Computed values

S0.38Sb0.33As0.29 glass was studied in r²SCAN+rVV10 (remark: a learned potential made the glass), where its harmonic cV at 100 K equals 0.219 J g⁻¹ K⁻¹, its harmonic cV at 150 K equals 0.268 J g⁻¹ K⁻¹, its harmonic cV at 200 K equals 0.293 J g⁻¹ K⁻¹, its harmonic cV at 250 K equals 0.307 J g⁻¹ K⁻¹, its harmonic cV at 300 K equals 0.316 J g⁻¹ K⁻¹ and its harmonic cV at 400 K equals 0.324 J g⁻¹ K⁻¹.